TaHf6 (I4/mmm) by HISS -> cell volume 312.4 Å³, number of atoms in the cell 14
CsZn₄P₂As (P4/mmm, #123) by PET-MAD-S 1.6 (machine-learned potential) -> unit cell volume 176.4 Å³, number of formula units Z 1
ordered HfGe₀.₅Si₀.₅O₄ (C2/m, #12) by SevenNet-0 (machine-learned potential) -> unit cell volume 257.7 Å³, number of atoms in the cell 24, volume per atom 10.74 Å³
Li2InGaO4 (I-4) by PET-OMat-S+D3(BJ) (machine-learned potential) -> volume of the unit cell 190.0 Å³, number of atoms in the cell 16, volume per atom 11.88 Å³
cobalt aluminum silicide (CoAl₄Si) (I4/mcm, #140) by DFT (r2SCAN) -> conventional cell volume (Z = 4) 351.8 Å³
cesium potassium scandium fluoride (Cs₃K₂ScF₉) (P3̄m1, #164) by DFT (r2SCAN) -> cell volume V (Z = 1) 310.2 Å³
Cs2Th3Te6 (C2/m) by r²SCAN+rVV10 -> cell volume (Z = 2) 943.8 Å³, volume per atom 42.90 Å³
rubidium gold sulfide (RbAuS) (Cmcm, #63) by hybrid DFT (HSE06) -> unit-cell volume (Z = 4) 381.1 Å³
V4PdP5 (P63/mmc) by DFT (r2SCAN) -> cell volume V (Z = 2) 285.0 Å³, volume per atom 14.25 Å³
lithium palladium antimonide (Li₂PdSb) (F4̄3m, #216) by DFT (PBEsol) -> cell volume (Z = 4) 249.4 Å³
intermetallic Ti₂ZnAl₃ (P2/m, #10) by DFT (PBEsol) -> conventional cell volume (Z = 1) 91.64 Å³, volume per atom 15.27 Å³
Cs₂Rb₂BeAsP (R3m, #160) by DFT (PBEsol) -> unit cell volume (hexagonal axes, 21 atoms) 804.0 Å³, volume per atom 38.29 Å³
platinum silicide (PtSi₂) (Fm3̄m, #225) by PET-OMAD-S (machine-learned potential) -> conventional cell volume (12 atoms) 190.3 Å³, volume per atom 15.86 Å³
ordered Mg₀.₆Hg₀.₄O (Immm, #71) by DFT (r2SCAN) -> unit cell volume 234.8 Å³, number of atoms in the cell 20, volume per atom 11.74 Å³
Pt2ZnAl (P4/mmm) by DFT (r2SCAN) -> volume of the unit cell 57.04 Å³, number of atoms in the cell 4, volume per atom 14.26 Å³
silver scandium oxide (AgScO₂) (P6₃/mmc, #194) by MACE-MPA-0 (machine-learned potential) -> volume of the conventional unit cell (Z = 2) 114.6 Å³, volume per atom 14.32 Å³
CaGa₂Sb₂O₇ (R32, #155) by DFT (r2SCAN) -> unit cell volume (hexagonal axes, Z = 3) 571.0 Å³
cesium (Im3̄m, #229) by PET-OMat-S (machine-learned potential) -> unit cell volume 229.5 Å³, number of atoms in the cell 2
cesium cobalt oxide (CsCoO₂) (C2/c, #15) by r²SCAN+U -> volume of the conventional unit cell (Z = 4) 326.2 Å³
SnGe7C2 (I-4m2) by hybrid DFT (HSE06) -> cell volume V 381.2 Å³, number of atoms in the cell 20
nickel rhodium beryllium silicide (NiRhBeSi) (Pmmm, #47) by DFT (r2SCAN) -> unit cell volume (4 atoms) 43.36 Å³
PbSi6 (P-3m1) by DFT (r2SCAN) -> cell volume V 1698 Å³, number of atoms in the cell 77
SrAg2Te2 (C2/c) by hybrid DFT (HSE06) -> conventional cell volume 634.8 Å³, number of formula units Z 4
Ta₂NbPO₁₀ (Amm2, #38) by DFT (PBE) -> volume of the conventional unit cell (Z = 2) 436.3 Å³
titanium platinum indium antimonide (Ti₂Pt₂InSb) (I4̄2d, #122) by r²SCAN+SOC -> cell volume (24 atoms) 473.9 Å³, volume per atom 19.74 Å³
ordered PbS₀.₂₅Se₀.₅Te₀.₂₅ (R3m, #160) by DFT (r2SCAN) -> unit-cell volume (hexagonal axes) 719.8 Å³, number of atoms in the cell 24
intermetallic Ba₂Sr₆Ca (C2/m, #12) by DFT (r2SCAN) -> volume of the conventional unit cell 1030 Å³, number of formula units Z 2
intermetallic Sc₃RuRh₂Ga₃ (P6̄2m, #189) by DFT (r2SCAN) -> unit cell volume 148.0 Å³, number of atoms in the cell 9
barium calcium rhodium germanide (BaCaRh₂Ge₂) (P4mm, #99) by r²SCAN+rVV10 -> cell volume 143.3 Å³, number of formula units Z 1, volume per atom 23.89 Å³
Li₄Ni(PO₄)₂ (P2₁/c, #14) by r²SCAN+U -> unit cell volume 641.4 Å³, number of atoms in the cell 60, volume per atom 10.69 Å³
copper silver zinc oxide (Cu₂Ag₄ZnO₈) (I4/mmm, #139) by GAM -> volume of the conventional unit cell 468.6 Å³, number of formula units Z 2
francium potassium titanium chloride (FrKTiCl₆) (F4̄3m, #216) by hybrid DFT (HSE06) -> unit cell volume (36 atoms) 1110 Å³